Simulation summary

We ran GGA-PBEsol on cadmoindite (CdIn2S4) and found that its lowest optical phonon frequency at Γ (imaginary shown as negative) is 46.35 cm^-1, its average κL at room temperature is 5.409 W/m·K and its direction-averaged lattice contribution to the thermal conductivity at room temperature with every element isotopically pure is 5.426 W/m·K.
When calcium ferrite-type SrSc2O4 is calculated with r²SCAN, the effective mass of electrons is 0.91 m_0.
We ran r²SCAN on Cs2GeF6 (Fm-3m, no. 225) and found that its high-frequency dielectric constant is 2.02, its lowest zone-centre optical mode frequency is 64 cm^-1 and its max. Gamma-point phonon frequency (incl. LO/TO splitting) is 618 cm^-1.
When Cs2Fe2O(AsO4)2 (P-3m1) is calculated with r2SCAN+U, the maximum local magnetic moment is 3.73 μ_B, the magnetization is 0.00 T and the E(lowest non-FM order) − E(FM) is -139 meV per magnetic atom.
We ran rev-vdW-DF2 on a neutral vacancy on the C sublattice (site 1 of 4) in MoSi3C4 (P3m1, no. 156) (32-atom cell) (remark: doubtful: the average over energy may be far from the value at the Fermi level itself, and can even change the other way) and found that its DOS near EF (about ±0.4 eV) is 0.321 states/eV per atom.
We ran r²SCAN on HfTa15O35 (P1, no. 1) (wavelength: 633, thickness: 10) and found that its reflectance difference between polarizations at 633 nm is 30 points, its volume-normalized absorption cross-section of a small spherical particle in water, averaged over λ = 400–700 nm is 8.9 μm² per μm³, its volume-normalized absorption cross-section of a small spherical particle in water, averaged over λ = 700–1350 nm is 31.1 μm² per μm³ and its ⟨ε2^inter⟩ (λ = 800–2500 nm) is 1.3.
We ran GGA-PBEsol on Li3As (P63/mmc, no. 194) and found that its calculated VBM–CBM gap is 0.5 eV.
When Ag2ZnSnO4 (Pna21, no. 33) is calculated with r2SCAN+rVV10, an upper bound, the stabilisation energy of the polar phase relative to the non-polar reference is -29.1 meV per atom.
When Li4IrO4 (I4/m, no. 87) is calculated with r²SCAN, the formation energy from the elements is -1.7 eV/atom.
We ran GGA-PBEsol on RbNaMg2F6 (R3, no. 146) and found that its crystal density is 3.54 g/cm3.
When BaSrFeBiO6 (F-43m, no. 216) is calculated with GGA-PBEsol (remark: not the ground state; doubtful), the DOS near EF (about ±0.2 eV) is 0.116 states/eV per atom and the degree of spin polarisation around EF is -79.88 %.
We ran GGA-PBE on TiSiC2 (R3m, no. 160) (remark: without LO-TO splitting) and found that its maximum zone-center phonon frequency (no LO-TO splitting) is 742 cm^-1.